wurtzite gallium nitride (P6_3mc, hexagonal), germanium incorporated on the gallium sublattice paired with oxygen incorporated on the nitrogen sublattice
functional: DFT-HSE06
μ_spin(q = +2): 0 μB
μ_spin(q = 0): 0 μB

HZO (Pc, monoclinic), aluminum incorporated on the zirconium sublattice paired with tungsten incorporated on the hafnium sublattice, an ordered alloy
functional: DFT-HSE06
remark: some electrons of Al_Zr–W_Hf(-4) may be the host's own
μ_spin(q = -4): 1 μB